Calculated properties

Formula	Symmetry	Method	Sulfur electric field gradient (Vzz) [×10²¹ V/m²]	(Vxx − Vyy)/Vzz at the S site	Magnitude of CQ(S) [MHz]	Highest NQR transition frequency for S [MHz]
C14H13N3O4S	P-1	r2SCAN+rVV10	4.97	0.05	8.34	4.17